At the HSE level, RuPdSb (space group F-43m) shows a unit cell volume of 217.9 Å³ and a number of atoms in the cell of 12.
According to r2SCAN+rVV10, AsCeNRu (space group P4/nmm) has a volume of the unit cell of 134.8 Å³ and a number of formula units Z of 2.